{"formula": "V4Li5O8", "sg": "F-43m, no. 216", "xc": "GGA-PBE", "remark": "not the ground state", "unit cell volume (Z = 4) [Å³]": 599.2}
{"formula": "Ag6InSn", "sg": "Pmm2", "xc": "GGA-PBE", "conventional cell volume [Å³]": 158.6, "number of formula units Z": 1, "volume per atom [Å³]": 19.82}
{"formula": "ThYC2As", "sg": "Cmcm, no. 63", "xc": "r2SCAN meta-GGA", "cell volume V [Å³]": 383.8, "number of formula units Z": 4}
{"formula": "CuScSi", "sg": "P-62m, no. 189", "xc": "r2SCAN meta-GGA", "unit cell volume [Å³]": 138.8, "number of atoms in the cell": 9}
{"formula": "YSi2NbO8", "sg": "I-4, no. 82", "xc": "SevenNet-l3i5 (machine-learned potential)", "conventional cell volume (Z = 2) [Å³]": 246.5}
{"formula": "MgZnH2F2", "sg": "Cmmm", "xc": "PET-MAD-S 1.6+D3(BJ) (machine-learned potential)", "cell volume [Å³]": 124.5, "number of atoms in the cell": 12}
{"formula": "CuNb2CS2", "sg": "P3m1, no. 156", "xc": "LAK", "unit-cell volume (Z = 1) [Å³]": 92.45}
{"formula": "AlInGe2", "sg": "P4/mmm, no. 123", "xc": "HSE06 hybrid DFT", "remark": "doubtful: it relaxed to a cell whose proportions differ from the given one's by over 8%", "cell volume [Å³]": 82.39, "number of formula units Z": 1}
{"formula": "Zn5Au5Y2", "sg": "Pmmm, no. 47", "xc": "r2SCAN meta-GGA", "cell volume (12 atoms) [Å³]": 218.9}
{"formula": "Ba2RhAuN", "sg": "P4/mmm", "xc": "r²SCAN+rVV10", "cell volume (Z = 1) [Å³]": 122.3}
{"formula": "BaHo2CuO5", "sg": "Pnma", "xc": "DFT-LDA", "unit cell volume [Å³]": 459.7, "number of atoms in the cell": 36}
{"formula": "CuRh9V2", "sg": "P4/mmm, no. 123", "xc": "r2SCAN meta-GGA", "cell volume [Å³]": 160.8, "number of atoms in the cell": 12}
{"formula": "CSi11", "sg": "P3m1", "xc": "MACE-MPA-0 (machine-learned potential)", "unit-cell volume (12 atoms) [Å³]": 226.6}
{"formula": "As4SeS", "sg": "P-3m1", "xc": "r²SCAN+rVV10", "unit-cell volume (12 atoms) [Å³]": 261.2}
{"formula": "Bi2STeI2", "sg": "P3m1, no. 156", "xc": "r²SCAN+D3(BJ)", "unit cell volume [Å³]": 214.3, "number of formula units Z": 1}
{"formula": "Pt2SrGe2", "sg": "I4/mmm, no. 139", "xc": "r2SCAN meta-GGA", "volume of the conventional unit cell [Å³]": 200.9, "number of atoms in the cell": 10, "volume per atom [Å³]": 20.09}